* Li6SbH2I in Fm-3m, (221) surface: r²SCAN+rVV10 VBM depth below vacuum 3.89 eV